Within r²SCAN+rVV10, tetragonal PbSnF₄ is found to have a mean Pb Bader volume of 19.7 Å3, a mean Sn Bader volume of 22.4 Å3 and a mean F Bader volume of 12.9 Å3.
Within HSEsol, V₂MoAl in P4₂/mmc is found to have an average volume per atom of 13.7 A^3/atom.